Crystal, Symmetry, Theory, Remark, Result
O8Si3Ti, Fmm2, MACE-MPA-0 (machine-learned potential), -, unit cell volume (Z = 4) 941.3 Å³
Se, P42/mnm, rev-vdW-DF2, "doubtful: the k-mesh, or the interpolation on it, may be too coarse", unit cell volume 100.8 Å³; number of atoms in the cell 4
MoRu, P-6m2, DFT (PBEsol), -, unit cell volume (Z = 1) 28.58 Å³
GaInO6Sc2, Cm, SevenNet-0 (machine-learned potential), -, unit cell volume (20 atoms) 262.1 Å³
Na3Ag3As2, R-3m, PET-OMat-S+D3(BJ) (machine-learned potential), -, unit cell volume (hexagonal axes) 533.9 Å³; number of formula units Z 3
Al6As2PSb3, Pm, DFT (PBEsol), -, unit cell volume 304.9 Å³; number of atoms in the cell 12; volume per atom 25.40 Å³
B8Nb3Ta3, P-1, r2SCAN meta-GGA, -, unit cell volume 145.3 Å³; number of formula units Z 1
DyIn2Tl2, Cmmm, r2SCAN meta-GGA, -, unit cell volume 521.2 Å³; number of atoms in the cell 20